[r2SCAN+rVV10] C20H8S2 [P2_1/c, #14]: energy above the convex hull = 160 meV per atom, energy of cohesion = 5.89 eV atom⁻¹, density = 1.66 g/cm³
[r2SCAN+rVV10] copper indium aluminum telluride (Cu2InAlTe4) [I-4, #82]: energy above the convex hull = 2 meV per atom, energy of cohesion = 3.45 eV atom⁻¹, density = 5.70 g/cm³, formation energy E_f calculated with spin–orbit coupling (SOC) = -0.354 eV atom⁻¹
[DFT-r2SCAN] Cs3KAu4 [Pmmm]: energy above the convex hull = 26 meV per atom, energy of cohesion = 2.41 eV atom⁻¹, density = 6.88 g/cm³, formation energy E_f calculated with spin–orbit coupling (SOC) = -0.273 eV atom⁻¹
[DFT-r2SCAN] uranium tin sulfide (U2Sn2S7) [Imm2, #44]: energy above the convex hull = 126 meV per atom, energy of cohesion = 4.55 eV atom⁻¹, density = 6.43 g/cm³, formation energy E_f calculated with spin–orbit coupling (SOC) = -1.100 eV atom⁻¹
[DFT-r2SCAN] lithium bismuth copper fluoride (LiBiCu2F8) [I422, #97]: energy above the convex hull = 29 meV per atom, energy of cohesion = 3.84 eV atom⁻¹, density = 5.61 g/cm³, formation energy E_f calculated with spin–orbit coupling (SOC) = -2.236 eV atom⁻¹
[r2SCAN+rVV10] C15H16INO [P-1]: energy above the convex hull = 191 meV per atom, energy of cohesion = 4.85 eV atom⁻¹, density = 1.71 g/cm³, formation energy E_f calculated with spin–orbit coupling (SOC) = -0.085 eV atom⁻¹
[DFT-r2SCAN] lithium silver bismuth selenide (Li2AgBi3Se6) [C2/m, #12]: energy above the convex hull = 0.0 meV per atom, energy of cohesion = 2.99 eV atom⁻¹, density = 6.89 g/cm³, formation energy E_f calculated with spin–orbit coupling (SOC) = -0.581 eV atom⁻¹
[r2SCAN+U+rVV10] sodium calcium manganese chloride (Na2CaMnCl6) [R3, #146]: energy above the convex hull = 20 meV per atom, density = 2.44 g/cm³
[r2SCAN+rVV10] Ba3AlAs3 [Cmce]: energy above the convex hull = 0.0 meV per atom, energy of cohesion = 4.09 eV atom⁻¹, density = 4.86 g/cm³ [lab value: density = 4.87 g/cm³ (orthorhombic, 200 K, from X-ray cell)]
[DFT-r2SCAN] MgSnP2O7 [P-1, #2]: energy above the convex hull = 67 meV per atom, energy of cohesion = 5.23 eV atom⁻¹, density = 3.79 g/cm³, formation energy E_f calculated with spin–orbit coupling (SOC) = -2.347 eV atom⁻¹
[r2SCAN+rVV10] KHoIn2I6 [R3] (remark: 4f levels left out): energy above the convex hull = 54 meV per atom, density = 4.50 g/cm³, formation energy E_f calculated with spin–orbit coupling (SOC) = -1.121 eV atom⁻¹
[r2SCAN+rVV10] C4O2SCl4 [C2/c]: energy above the convex hull = 307 meV per atom, energy of cohesion = 4.31 eV atom⁻¹, density = 2.06 g/cm³
[r2SCAN+U] NiHfAsO6 [P42nm]: energy above the convex hull = 156 meV per atom, density = 7.18 g/cm³, formation energy E_f calculated with spin–orbit coupling (SOC) = -2.015 eV atom⁻¹
[r2SCAN+rVV10] chromium americium oxide (CrAmO6) [C2, #5]: energy above the convex hull = 93 meV per atom, energy of cohesion = 4.89 eV atom⁻¹, density = 5.97 g/cm³, formation energy E_f calculated with spin–orbit coupling (SOC) = -2.027 eV atom⁻¹
[r2SCAN+rVV10] Cs2AsH [Cmcm, #63]: energy above the convex hull = 0.0 meV per atom, energy of cohesion = 2.24 eV atom⁻¹, density = 3.54 g/cm³
[r2SCAN+U] CaFe4(PO4)4 [P-1, #2]: energy above the convex hull = 71 meV per atom, density = 3.15 g/cm³
[r2SCAN+rVV10] Sr4BiNTe [I4mm, #107]: energy above the convex hull = 31 meV per atom, energy of cohesion = 3.86 eV atom⁻¹, density = 5.30 g/cm³, formation energy E_f calculated with spin–orbit coupling (SOC) = -1.333 eV atom⁻¹
[r2SCAN+rVV10] copper magnesium bromide (Cu2MgBr4) [I-42m, #121]: energy above the convex hull = 76 meV per atom, energy of cohesion = 3.15 eV atom⁻¹, density = 4.42 g/cm³
[r2SCAN+rVV10] rubidium neptunium sulfide (RbNpS2) [P6_3/mmc, #194]: energy above the convex hull = 0.0 meV per atom, energy of cohesion = 4.90 eV atom⁻¹, density = 5.61 g/cm³, formation energy E_f calculated with spin–orbit coupling (SOC) = -1.874 eV atom⁻¹
[DFT-r2SCAN] TlAg2IF2 [P2_1/m, #11]: energy above the convex hull = 28 meV per atom, energy of cohesion = 2.92 eV atom⁻¹, density = 7.27 g/cm³, formation energy E_f calculated with spin–orbit coupling (SOC) = -1.084 eV atom⁻¹
[r2SCAN+U] calcium protactinium molybdenum oxide (CaPaMo2O8) [I-4, #82]: energy above the convex hull = 134 meV per atom, density = 6.65 g/cm³, formation energy E_f calculated with spin–orbit coupling (SOC) = -2.801 eV atom⁻¹
[r2SCAN+rVV10] C10H10Cl2O3 [P2_1, #4]: energy above the convex hull = 249 meV per atom, energy of cohesion = 4.76 eV atom⁻¹, density = 1.66 g/cm³
[r2SCAN+rVV10] Na2PmAcTe4 [P2/m] (remark: 4f levels left out): energy above the convex hull = 9 meV per atom, density = 5.60 g/cm³, formation energy E_f calculated with spin–orbit coupling (SOC) = -1.588 eV atom⁻¹
[r2SCAN+U] Mn3O2F4 [C2/m, #12]: energy above the convex hull = 44 meV per atom, density = 4.32 g/cm³